Sc₂Te₃ [C2/m] was studied in r2SCAN+rVV10, where its conventional cell volume (Z = 4) equals 593.2 Å³ and its volume per atom equals 29.66 Å³.
BaS₂O [Aea2] was studied in DFT (r2SCAN), where its conventional cell volume (Z = 4) equals 431.0 Å³.
PbFCl-type CaBrF was studied in r2SCAN+rVV10, where its conventional cell volume (Z = 2) equals 118.7 Å³.
Within DFT (r2SCAN), CaBiSbTiO₆ [R3] is found to have a conventional cell volume (hexagonal axes, 30 atoms) of 434.3 Å³.
Ti5Ni6Cu [Immm] was studied in MACE-MPA-0 (machine-learned potential), where its conventional cell volume equals 319.2 Å³ and its number of formula units Z equals 2.
Within DFT-PBE, TiGeO₄ [Cmmm] is found to have a conventional cell volume (12 atoms) of 123.0 Å³ and a volume per atom of 10.25 Å³.
Within SevenNet-0 (machine-learned potential), Cu₂ZnSnS₄ [I-4] is found to have a conventional cell volume (16 atoms) of 326.0 Å³.
Hf2ON2 [C2/m] was studied in hybrid DFT (HSE06), where its conventional cell volume (20 atoms) equals 275.4 Å³.
Hf2PdGe2 [P4/mbm] was studied in DFT-PBEsol, where its conventional cell volume equals 170.7 Å³ and its number of formula units Z equals 2.
Within hybrid DFT (HSE06), ZrWGeSi₃ [P4mm] is found to have a conventional cell volume of 91.01 Å³, a number of formula units Z of 1 and a volume per atom of 15.17 Å³.
Within DFT (r2SCAN), In₃Al₂Sb₅ [I-4m2] is found to have a conventional cell volume of 655.9 Å³ and a number of formula units Z of 2.
Within DFT (r2SCAN), MgAl₃ [P6₃/mmc] is found to have a conventional cell volume of 138.4 Å³ and a number of atoms in the cell of 8.
Within SevenNet-l3i5 (machine-learned potential), NiCuAl₃ [P-3m1] is found to have a conventional cell volume of 143.5 Å³, a number of atoms in the cell of 10 and a volume per atom of 14.35 Å³.
IrCoAl₂ [P4/mmm] was studied in DFT-PBEsol, where its conventional cell volume equals 49.45 Å³ and its number of atoms in the cell equals 4.
Within DFT (r2SCAN), Co₈Pt [I4/mmm] is found to have a conventional cell volume (18 atoms) of 206.1 Å³.
Within DFT (r2SCAN), Cs₂Hg₃ZnF₁₂ [R-3m] is found to have a conventional cell volume (hexagonal axes) of 1030 Å³, a number of atoms in the cell of 54 and a volume per atom of 19.07 Å³.
PbPr₂Sc₂O₇ [I4/mmm] was studied in PET-OMat-S (machine-learned potential), where its conventional cell volume (Z = 2) equals 345.9 Å³ and its volume per atom equals 14.41 Å³.
Within DFT (r2SCAN), InAlGa₃P₃As₂ [Cm] is found to have a conventional cell volume of 445.8 Å³ and a number of formula units Z of 2.
Within r2SCAN+U+rVV10, Hg2MnF6 [P-1] is found to have a conventional cell volume of 510.8 Å³ and a number of atoms in the cell of 36.
SrAg₂ZnSn [Imm2] was studied in DFT (r2SCAN), where its conventional cell volume (Z = 2) equals 234.3 Å³.
Tl₂Sc₂PaSe₆ [C2/m] was studied in r2SCAN+rVV10, where its conventional cell volume equals 638.2 Å³ and its number of atoms in the cell equals 22.
V₂In [I4/mmm] was studied in hybrid DFT (HSE06), where its conventional cell volume (Z = 2) equals 94.32 Å³.
Ba2PdHg3Ga4 [P-4m2] was studied in PET-OMat-S (machine-learned potential), where its conventional cell volume equals 254.4 Å³ and its number of formula units Z equals 1.
Within MS-PBEl, Zr₃C₂N [I4/mmm] is found to have a conventional cell volume (Z = 2) of 153.1 Å³.
Within DFT (r2SCAN), Li₂CaHfO₄ [P2/c] is found to have a conventional cell volume (16 atoms) of 182.1 Å³.
Hf5ZrZn2O2 [Amm2] was studied in hybrid DFT (HSE06), where its conventional cell volume (20 atoms) equals 329.0 Å³.
Pm₅Ag₃ [I4/mcm] was studied in DFT (r2SCAN), where its conventional cell volume equals 889.6 Å³ and its number of atoms in the cell equals 32.
YTiInGa [F-43m] was studied in SOGGA (remark: not the ground state), where its conventional cell volume equals 323.1 Å³ and its number of formula units Z equals 4.
In₃GaSb₄ [P-43m] was studied in PET-OMat-S (machine-learned potential), where its conventional cell volume equals 279.0 Å³ and its number of formula units Z equals 1.
TiVWN₃ [Amm2] was studied in DFT-PBE, where its conventional cell volume (12 atoms) equals 114.7 Å³.
GeSi3 [P3m1] was studied in DFT (r2SCAN), where its conventional cell volume (8 atoms) equals 165.4 Å³.
Within DFT-PBE, CsCrTiCl6 [Imma] is found to have a conventional cell volume of 1054 Å³, a number of atoms in the cell of 36 and a volume per atom of 29.29 Å³.